{"compound": "silver(I) arsenate (Ag3AsO4)", "space_group": "P-43n", "method": "self-consistent phonons (a learned potential corrected by r2SCAN, on DFT's structure as the potential relaxed it when warm)", "anharmonicity score at 600 K for classical nuclei from SCPH with an r²SCAN-corrected ML potential": 0.40, "lowest cell-doubling ω_static (SCPH, 600 K, r2SCAN-corrected MLP) [cm-1]": 10, "lowest static phonon frequency in the supercell at 600 K (SCPH, r2SCAN-corrected potential) [cm-1]": 9, "SCPH phonon entropy Sph(600 K) from an ML potential with an r²SCAN correction [J/(mol K)]": 370.4, "SCPH phonon free energy at 600 K using a machine-learned potential corrected to r2SCAN [meV per atom]": -126.0}